{"formula": "Ru3Rh3Co", "sg": "R3m", "xc": "MACE-MPA-0 (machine-learned potential)", "unit cell volume (hexagonal axes, 21 atoms) [Å³]": 289.5}